With r²SCAN, we obtain for GaNb$_2$Hf (Cmcm, orthorhombic) an electronic DOS at the Fermi energy of 0.80 per eV per atom.

With r²SCAN, we obtain for BiMn$_2$Te (P$\bar{6}$m2, hexagonal) a real part of the relative permittivity at 633 nm of 11 and an Im(ε) at 633 nm of 26.